DFT results

We ran r2SCAN meta-GGA on Na2Hg2OsO6 (space group C2/m) and found that its hole eff. mass (c direction) is 0.58 m_e and its hole effective mass along the b axis is 21 m_e.

We ran r2SCAN meta-GGA on Cu2PdGe (space group Fmmm) and found that its D(EF) is 0.34 per eV per atom.

We ran r²SCAN+U on La2CuFeO6 (space group C2/m) and found that its mean atoms-in-molecules (AIM) charge on La is 2.16 e, its mean atoms-in-molecules (AIM) charge on Cu is 1.36 e, its mean atoms-in-molecules (AIM) charge on Fe is 1.90 e and its mean atoms-in-molecules (AIM) charge on O is -1.26 e.

We ran r2SCAN meta-GGA on Eu2Au3In4 (space group P-62m) and found that its NN Au–In separation is 2.68 Å and its NN Eu–Au separation is 3.07 Å.

When the P6/mmm LaCu2(0001)/I-42d AgAlTe2(101) contact is calculated with r²SCAN+rVV10 with HSE06 band edges (remark: this method failed a lab check: a barrier's change between two metals on one substrate), the n-type Schottky barrier height is 0.71 eV and the p-type Schottky barrier height is 1.25 eV.

We ran r2SCAN meta-GGA on ZrAu3Zn2 (space group P-3m1) and found that its EFG Vzz (Zr) is -1.49 ×10²¹ V/m², its EFG asymmetry parameter η at the Zr site is 0.00, its Zr quadrupolar coupling magnitude is 6.34 MHz and its highest Zr NQR frequency is 1.90 MHz.

When a neutral La vacancy in LaNi2Si2 (space group P4/nmm) (30-atom cell) is calculated with r²SCAN+rVV10, the density of states within about 0.4 eV of the Fermi energy is 0.577 states/eV per atom.

When BaMg6Ag4 (space group P-6m2) (+4.5% shear strain between [11-20] and [0001]) is calculated with vdW-DF-cx, the computed bandgap energy is 0.00 eV.